Computed values

Task: estimate the DFT-r2SCAN result for rhombohedral ZrNi9In2 [#166].
Answer: total spin moment per formula unit 2.47 μB

Task: estimate the WC result for cubic TmAl3 [#221] (remark: other calculations of this phase find no net moment).
Answer: net moment 1.23 μB/formula unit